Computed values

Task: estimate the PET-MAD-S 1.6 (machine-learned potential) result for FeAsCl (space group Pmn21, No. 31).
Answer: unit-cell volume (Z = 2) 98.80 Å³

Task: estimate the PET-MAD-S 1.6 (machine-learned potential) result for Ge2Si5C (space group Amm2, No. 38).
Answer: cell volume 289.6 Å³ and number of formula units Z 2

Task: estimate the PBEsol+U result for pyrite-type cobalt phosphosulfide.
Answer: conventional cell volume (12 atoms) 153.8 Å³ and volume per atom 12.81 Å³

Q: What does DFT (LDA) give for Cs2ZnS2 (space group Ibam, No. 72)?
A: The cell volume is 591.4 Å³, the number of formula units Z is 4 and the volume per atom is 29.57 Å³.

Q: What does DFT (r2SCAN) give for LaScSi (space group I4/mmm, No. 139)?
A: The unit cell volume is 306.3 Å³ and the number of atoms in the cell is 12.

Q: What does DFT (LDA) give for CuNbO3 (space group R-3c, No. 167)?
A: The unit-cell volume (hexagonal axes, Z = 6) is 319.9 Å³.

Task: estimate the DFT (r2SCAN) result for AcFe4Al8 (space group I4/mmm, No. 139).
Answer: unit cell volume 409.8 Å³ and number of formula units Z 2

Task: estimate the DFT (LDA) result for Ba2TiSnO6 (space group Fm-3m, No. 225).
Answer: cell volume (40 atoms) 521.5 Å³ and volume per atom 13.04 Å³